Calculated properties

Compound  Symmetry  Theory  Result
HgGa5  No. 187  GGA-PBEsol  unit-cell volume 113.8 Å³; number of atoms in the cell 6
Co10Au2In3Bi  No. 47  MACE-MPA-0 (machine-learned potential)  unit-cell volume 229.1 Å³; number of formula units Z 1
SiGe  No. 187  r²SCAN  unit-cell volume 85.23 Å³; number of atoms in the cell 4; volume per atom 21.31 Å³
AgZnAsSe4  No. 82  SevenNet-l3i5 (machine-learned potential)  unit-cell volume (14 atoms) 354.1 Å³